Computed values

Compound; Space group; Method; Result
AgAuCd2Ga2Te6; #1; hybrid DFT (HSE06); "volume of the conventional unit cell 385.0 Å³; number of formula units Z 1"
GaAlBSb3; #8; DFT (r2SCAN); "volume of the conventional unit cell 305.5 Å³; number of formula units Z 2; volume per atom 25.46 Å³"
intermetallic ScAuSn; #189; PET-MAD-S 1.6 (machine-learned potential); "volume of the conventional unit cell 189.3 Å³; number of formula units Z 3"
rubidium manganese bromide (RbMnBr3); #194; r2SCAN+U+rVV10; "volume of the conventional unit cell 307.8 Å³; number of atoms in the cell 10"
NbTiGeSi3; #5; hybrid DFT (HSE06); volume of the conventional unit cell (Z = 2) 174.8 Å³
Nb2Ru4Zn3; P-3m1; DFT (r2SCAN); volume of the conventional unit cell (9 atoms) 130.3 Å³
TaNi5PdAl; P4/mmm; EAM (force field); "volume of the conventional unit cell (8 atoms) 103.5 Å³; volume per atom 12.93 Å³"
Tl3AsS4; #217; r2SCAN+rVV10; volume of the conventional unit cell (Z = 2) 437.1 Å³